DFT results

r²SCAN+rVV10 predicts that MoLiS2 (P-1) has a formation energy per atom of -1.16 eV atom⁻¹.

r²SCAN with HSE06 band edges gives Ga vacancy in CuZn2GaS4 (I-42m) a no. of unpaired electrons for defect charge +2 of 1, a no. of unpaired electrons for defect charge +1 of 0.00, a no. of unpaired electrons for defect charge 0 of 1, a no. of unpaired electrons for defect charge -1 of 2, a no. of unpaired electrons for defect charge -2 of 1 and a no. of unpaired electrons for defect charge -3 of 0.00.

SevenNet-l3i5 (machine-learned potential) predicts that Ni3Ta2 (P4/nmm) (biaxially strained by +0.5% in the (001) plane) has a strain energy Es of 0.399 meV per atom and a mean in-plane stress σ∥ (positive = tensile) of 0.861 GPa.

r²SCAN+SOC gives Ir2TiBa4O10 (Cmc2_1) a valence-band spin splitting of 75 meV, a conduction-band spin splitting Δc of 18 meV and a k-linear conduction-band spin-splitting coefficient of 0.12 eV Å.

DFT (r2SCAN) predicts that YAgAu (P4/nmm) has a ρλ along the worst axis of 24.2 ×10⁻¹⁶ Ω m².

r²SCAN+rVV10 predicts that C8H7BF3K (Pca2_1) has an electron m* (∥ c) of 2.3 m0 and an effective electron mass in the a direction of 2.6 m0.

hybrid DFT (HSE06) predicts that PuCuFrS3 (Cmcm) has a calculated band gap of 1.23 eV.

phonons alone in r²SCAN, at 300 K gives AlB2-type ZrB2 (P6/mmm) (spin-orbit: if heavy) a phonon-limited electrical resistivity at 300 K of 5.16 μΩ-cm and an electron λ_mfp (300 K, r2SCAN, any SOC correction applied) of 47.2 nm. In experiments on ZrB2 (P6/mmm), the resistivity is 9.2 μΩ cm (298 K).

r²SCAN+SOC predicts that electrons in SiP2O7 (P63/m) has a S at carrier concentration 1e+18 cm⁻³ and T = 300 K of -410 μV K⁻¹, a S at carrier concentration 1e+19 cm⁻³ and T = 300 K of -219 μV K⁻¹ and a S at carrier concentration 1e+20 cm⁻³ and T = 300 K of -70 μV K⁻¹.

DFT (r2SCAN) predicts that the (100) surface of Ti2MoSn (P4/mmm) (ending in half a plane of MoSn over 2 Ti) has an azimuthally averaged tensile surface stress of 1.5 N/m.

hybrid DFT (HSE06) predicts that Al2BaO4 (P2_12_12_1) has an electronic contribution to the dielectric constant of 2.77, a refractive index of 1.67, an optical anisotropy Δn of 0.006, a below-bandgap Fresnel reflectance of 0.062 and an electronic dipole polarizability of 9.24 Å³ per formula unit. When Al2BaO4 (P63) is measured, the refractive index is 1.683 (at 589 nm).

DFT (r2SCAN) predicts that SnMo3Ti3Ge (R3) (remark: doubtful) has a room-temperature resistivity of 216.6 μΩ-cm.

DFT (r2SCAN) gives AuZr4As (P4/mcc) a magnitude of CQ(As) of 132 MHz and a highest As NQR frequency of 66.1 MHz.

DFT (r2SCAN) predicts that SnAu6Mg (P4/mmm) has a minimum Au–Au interatomic distance of 2.89 Å, a first-neighbor distance r(Mg–Au) of 2.89 Å and a first-neighbor distance r(Au–Sn) of 2.92 Å.

r²SCAN+rVV10 gives MoWTeSeS2 (P3m1) an average volume per atom of 20.4 Å³/atom.

r²SCAN+U predicts that perovskite VHoO3 (at T = 300 K) has a median free path of the heat carriers of 56 nm, a median vg of heat-carrying phonons of 2.9 km/s and a τ_median of heat-conducting phonons of 17 ps.

rev-vdW-DF2 predicts that S (C2) has a calculated smallest direct band-gap energy Eg,dir of 2.30 eV.

DFT (r2SCAN) predicts that ZnNi2Sc2 (C2/c) has an ε2 at 0.5 eV excluding the intraband (Drude) term of 86, an ε2 at 0.75 eV excluding the intraband (Drude) term of 51, an ε2 at 1 eV excluding the intraband (Drude) term of 38, an ε2 at 1.25 eV excluding the intraband (Drude) term of 29, an ε2 at 1.5 eV excluding the intraband (Drude) term of 25 and an ε2 at 2 eV excluding the intraband (Drude) term of 18.

hybrid DFT (HSE06) predicts that N substituting for O in AgRbO2 (Pmmm) (on 1 of 16 sublattice sites) has a lattice constant a of 3.034 Å, a b-axis lattice constant of 3.860 Å, a lattice constant c of 6.060 Å, a mean distance between the dopant and its 2 nearest neighbours of 1.996 Å and a per-atom volume change ΔV/V0 of 0.470 %.

r²SCAN+rVV10 gives a (103) slab of HgAg2SiSe4 (I-42m) (top layer Se, then Si, from the bulk band edges) a surface electron affinity of 5.30 eV.

DFT (r2SCAN) predicts that La5Zn2Sb (I4/mcm) has an intraband plasma frequency of 2.02 eV, a square root of the mean-square Fermi velocity of 2.50 ×10⁵ m/s, a product of electrical resistivity ρ and carrier mean free path λ of 32.7 ×10⁻¹⁶ Ω m², a smallest principal plasma frequency of 1.79 eV, a largest principal value of ωp of 2.42 eV and a ρ × λ (best axis) of 25.3 ×10⁻¹⁶ Ω m².

DFT (r2SCAN) gives ZnMgSi2O6 (C2/c) an average volume per atom of 10.9 Å³/atom.

DFT (r2SCAN) predicts that Al8Co5 (I-43m) has a magnetic moment per atom of 0.00 μB per atom.

DFT (r2SCAN) predicts that ordered Sc3In0.5Ga0.5 (P4/mmm) has an unscreened Drude plasma energy of 2.66 eV, an energy of the lowest plasmon mode of 13.25 eV, a plasmonic figure of merit −ε′/ε″ at 633 nm of 0.40, a solar absorptance of an opaque sample of 44 %, a T_vis of a 10 nm film of 37 % and a width of the photon-energy range with hyperbolic dispersion of 0.00 eV.